Simulation summary

According to r²SCAN+rVV10, a random alloy of Pb0.629Cd0.371Te [#225] (remark: The semilocal gap was 0.11 eV narrower at other k-points than at the end members' valleys, so the gap is too wide by about that) has a volume per atom of 32 Å^3/atom.
At the r2SCAN meta-GGA level, Cs3RbCr2O8 [P-3m1] shows a formation enthalpy of -2.1 eV atom⁻¹.
At the r2SCAN meta-GGA level, GaInMg [#189] shows an interband contribution to ε2 at 0.5 eV of 79, an interband contribution to ε2 at 0.75 eV of 82, an interband contribution to ε2 at 1 eV of 84, an interband contribution to ε2 at 1.25 eV of 78, an interband contribution to ε2 at 1.5 eV of 67 and an interband contribution to ε2 at 2 eV of 32.
According to HSE06 + spin-orbit coupling, electrons in MgCa2Sb2 [#36] has a peak relaxation-time-normalized power factor at 300 K of 3.9 ×10¹⁰ W/(m K² s), a peak relaxation-time-normalized power factor at 600 K of 10 ×10¹⁰ W/(m K² s) and a peak relaxation-time-normalized power factor at 900 K of 19 ×10¹⁰ W/(m K² s).
At the r2SCAN meta-GGA level, SnGe2Si [Pca21] shows a theoretical band gap of 0.5 eV.
At the r2SCAN meta-GGA level, CrNdB4 [#55] shows an elastic stiffness C44 of 202 GPa, an elastic stiffness C55 of 201 GPa and an elastic stiffness C66 of 190 GPa.
According to r²SCAN+rVV10, CdCN2(01-12) [R-3m]/Al2O3(01-12) [R-3c], fit 2 has a W_sep of 1.24 J/m2, a shortest film–substrate distance of 2.00 Å and an interfacial dipole shift of -1.18 eV.
According to r²SCAN with HSE06 band edges, a F(O) center in scheelite-type KIO4 has an E_ZPL (hole capture, initial charge 0) of 2.38 eV, a lattice reorganization energy λ (h⁺ capture, initial q = 0) of 1.67 eV, an average phonon energy for hole capture in charge state 0 of 32 meV, a lower limit on the Huang–Rhys factor for hole capture by a center of charge 0 of 52.3 and a classical hole capture barrier (q = 0) of 0.08 eV.
At the r2SCAN meta-GGA level, AgInS2 [R-3m] shows a temperature derivative of the energy gap at 300 K of 0.15 meV/K, a ΔEg(ZPR) of -40 meV, a total bandgap shift (zero-point + thermal) at 300 K of 1 meV, a ΔEg (0 K → 300 K) of 41 meV and a directionally averaged high-frequency permittivity of 9.50.
At the HSE06 hybrid DFT level, Zr6Rb4CCl18 [#12] shows a theoretical band gap of 1.9 eV.
At the HSE06 hybrid DFT level, CdSr3F8 [#139] shows a theoretical band gap of 7.3 eV.
At the r2SCAN meta-GGA level, RbMgP [P4/nmm] shows a volume per atom of 27 Å^3/atom.
According to r2SCAN meta-GGA, the N 1s core level of BN [#42] (reference: TiN, in space group 225) has a binding energy below the valence band edge of 396.57 eV, a BE shift of -0.60 eV, an initial-state CLS of -2.82 eV and a screening contribution to ΔEB of 2.22 eV.
At the r²SCAN+rVV10 with HSE06 band edges level, interstitial Se in Ge2TeSe [Pm] (in the growth that favours it most) (remark: further charges may be stable) shows a defect formation energy ΔHD,q (q = 0, EF = EV) of 1.59 eV and a defect formation energy ΔHD,q (q = -2, EF = EV) of 1.91 eV.
According to DFT (PBEsol), Zr3CP [#63] (remark: without LO-TO splitting) has a top zone-centre optical mode of 627 cm^-1.
According to HSE06 hybrid DFT, the As(Si)–Be(Si) center in 4H-SiC has an E_bind ((As(Si)-Be(Si)) (q = 0) formed from As(Si) (q = +1) + Be(Si) (q = -1), positive if bound) of 0.56 eV and an E_bind ((As(Si)-Be(Si)) (q = -1) formed from As(Si) (q = +1) + Be(Si) (q = -2), positive if bound) of 0.98 eV.
According to r2SCAN meta-GGA, Cu2Au3Zn4 [Immm] has a small-sphere absorption in water over the 400–700 nm range of 22 μm²/μm³ and a small-sphere absorption in water over the 700–1350 nm range of 1.4 μm²/μm³.
At the r2SCAN meta-GGA level, NaLa2(CO3)3F [P-6m2] shows a strongest IR peak position of 1381 cm^-1, an intensity of the strongest IR band of 5821 km/mol, a total integrated IR intensity of 12205 km/mol and an ωLO,max of 1568 cm^-1.
According to r²SCAN+rVV10, SnO(001) [P4/nmm]/Ba3GeO(010) [Pnma] has a W_sep of 0.49 J/m2 and a shortest film–substrate distance of 3.76 Å.
According to r²SCAN with HSE06 band edges, a Ta(Ho) center in fergusonite TaHoO4 [#15] (growth conditions most conducive to defect formation) (remark: further charges may be stable) has a defect formation energy ΔHD,q (q = +2, EF = EV) of -6.87 eV, a defect formation energy ΔHD,q (q = +1, EF = EV) of -2.90 eV, a defect formation energy ΔHD,q (q = 0, EF = EV) of 2.01 eV, a defect formation energy ΔHD,q (q = -1, EF = EV) of 7.18 eV, a defect formation energy ΔHD,q (q = -3, EF = EV) of 18.51 eV and a defect formation energy ΔHD,q (q = -4, EF = EV) of 23.76 eV.
At the DFT-LDA level, AuCuBa2 [#194] shows a density of electronic states g(E) within roughly 0.4 eV on either side of the Fermi level of 0.757 states/eV per atom and a mixing energy relative to BaCu and BaAu in the P63/mmc structure of -45.16 meV per atom.
According to HSE06 + spin-orbit coupling, electrons in BaP2 [P21/c] has a peak relaxation-time-normalized power factor at 300 K of 5.8 ×10¹⁰ W/(m K² s), a peak relaxation-time-normalized power factor at 600 K of 14 ×10¹⁰ W/(m K² s) and a peak relaxation-time-normalized power factor at 900 K of 22 ×10¹⁰ W/(m K² s).
At the r²SCAN with HSE06's shift level, amorphous Ge–Sb–Te (25 at.% Ge, 41 at.% Sb and 34 at.% Te) (remark: a learned potential made the glass) shows a n at 1550 nm of 5.610.
According to r2SCAN meta-GGA, HgLi4 [#87] has a L* of 92, a CIELAB red-green coordinate a* of -3, a CIELAB b* (+ yellow, − blue) of 13 and a C* value in CIELAB color space of 14.